Calculated properties

Pd₅Au₆Zn [Cmmm] by r²SCAN → mean interband ε2 from 800 to 2500 nm 26